DFT results

Calculations on RhCoBi<sub>2</sub>O<sub>6</sub> (space group No. 14) with r²SCAN+U yield a states at the Fermi level of 0.25 per eV per atom.